Within r2SCAN+rVV10, Sn<sub>2</sub>ZrS<sub>2</sub>Se<sub>4</sub> (P-3m1, trigonal) is found to have a conventional cell volume (9 atoms) of 227.1 Å³ and a volume per atom of 25.23 Å³.

BaGaAlO<sub>4</sub> (C2, monoclinic) was studied in r²SCAN, where its conventional cell volume (Z = 4) equals 430.1 Å³.

BaPt4Si (Cmcm) was studied in r²SCAN, where its conventional cell volume (Z = 4) equals 474.7 Å³.

Within MACE-MPA-0 (machine-learned potential), La2NiMnS6 (Fm-3m) is found to have a conventional cell volume (40 atoms) of 794.0 Å³.

Ge2Si3C3 (P3m1) was studied in GGA-PBEsol, where its conventional cell volume (8 atoms) equals 101.6 Å³.

Cs<sub>3</sub>K<sub>2</sub>LiBi<sub>2</sub> (R-3m, rhombohedral) was studied in r²SCAN, where its conventional cell volume (hexagonal axes) equals 1058 Å³, its number of formula units Z equals 3 and its volume per atom equals 44.09 Å³.

ZnTa2O6 (C2/m) was studied in GGA-PBEsol, where its conventional cell volume equals 219.1 Å³ and its number of atoms in the cell equals 18.

KBe<sub>4</sub>P<sub>3</sub> (P4/mmm, tetragonal) was studied in r2SCAN+rVV10, where its conventional cell volume (Z = 1) equals 124.2 Å³.

Within PET-OMat-S (machine-learned potential), InAlBSb<sub>3</sub> (Cm, monoclinic) is found to have a conventional cell volume (Z = 2) of 336.7 Å³ and a volume per atom of 28.06 Å³.

KTe (P6<sub>3</sub>/mmc, hexagonal) was studied in r²SCAN, where its conventional cell volume (8 atoms) equals 336.8 Å³.

Within r2SCAN+rVV10, Heusler MnRh<sub>2</sub>Al is found to have a conventional cell volume (16 atoms) of 214.9 Å³.

Within r²SCAN, PdHf<sub>8</sub>As<sub>4</sub>Te<sub>8</sub> (R-3m, rhombohedral) is found to have a conventional cell volume (hexagonal axes, 63 atoms) of 1572 Å³.

Pt<sub>4</sub>InSn<sub>7</sub> (P-43m, cubic) was studied in PET-OMAD-S (machine-learned potential), where its conventional cell volume equals 266.2 Å³ and its number of atoms in the cell equals 12.

Pb<sub>2</sub>SeTe (Pmm2, orthorhombic) was studied in optB88-vdW, where its conventional cell volume (4 atoms) equals 131.2 Å³.

ScCu2P2 (I4/mmm) was studied in r²SCAN, where its conventional cell volume equals 143.2 Å³ and its number of formula units Z equals 2.

Within MACE-MPA-0 (machine-learned potential), In<sub>2</sub>CoNiSb<sub>2</sub> (R3m, rhombohedral) is found to have a conventional cell volume (hexagonal axes, 18 atoms) of 365.9 Å³ and a volume per atom of 20.33 Å³.

Cu<sub>2</sub>CdPbTe<sub>4</sub> (Fmm2, orthorhombic) was studied in GGA-PBEsol, where its conventional cell volume equals 972.1 Å³ and its number of atoms in the cell equals 32.

InSb<sub>2</sub>Se<sub>4</sub>Cl (C2/m, monoclinic) was studied in r2SCAN+rVV10, where its conventional cell volume (Z = 4) equals 868.2 Å³.

Within GGA-PBEsol, InPtSi (Pnma) is found to have a conventional cell volume (12 atoms) of 211.1 Å³.

Zr<sub>3</sub>O<sub>4</sub>TeS (P4/nmm, tetragonal) was studied in r2SCAN+rVV10, where its conventional cell volume equals 266.2 Å³ and its number of atoms in the cell equals 18.

Within r²SCAN, Ca₂LaRuO₆ (#4) is found to have a conventional cell volume (Z = 2) of 264.8 Å³.

Within GGA-PBEsol, CoNiAl (I4mm) is found to have a conventional cell volume (Z = 2) of 66.88 Å³ and a volume per atom of 11.15 Å³.

Within GGA-PBEsol, Y<sub>3</sub>AlO<sub>6</sub> (R3, rhombohedral) is found to have a conventional cell volume (hexagonal axes) of 374.0 Å³ and a number of atoms in the cell of 30.

Within r2SCAN+rVV10, MgHfNiZn (F-43m) is found to have a conventional cell volume (16 atoms) of 248.7 Å³ and a volume per atom of 15.55 Å³.

WMo<sub>3</sub>Te<sub>8</sub> (P-6m2, hexagonal) was studied in LDA, where its conventional cell volume equals 293.5 Å³ and its number of formula units Z equals 1.

BaAu<sub>3</sub>GaAl (Cmcm, orthorhombic) was studied in r²SCAN, where its conventional cell volume (Z = 4) equals 593.3 Å³.

Within HSE, CuAgCdSnSSe<sub>3</sub> (P1, triclinic) is found to have a conventional cell volume of 204.4 Å³ and a number of formula units Z of 1.

LaCoC<sub>2</sub> (Amm2, orthorhombic) was studied in r²SCAN, where its conventional cell volume (8 atoms) equals 108.9 Å³.

La2MgTiO6 (P21/c) was studied in GGA-PBEsol, where its conventional cell volume (Z = 2) equals 241.0 Å³ and its volume per atom equals 12.05 Å³.

skutterudite RhAs<sub>3</sub> was studied in BLYP, where its conventional cell volume (32 atoms) equals 667.8 Å³ and its volume per atom equals 20.87 Å³.

Within AM05, NbRhAl<sub>5</sub> (P4/mmm, tetragonal) is found to have a conventional cell volume (7 atoms) of 112.3 Å³.

Within r²SCAN, Y<sub>2</sub>CoIr<sub>3</sub>Ge<sub>4</sub> (P-4m2, tetragonal) is found to have a conventional cell volume (10 atoms) of 174.0 Å³.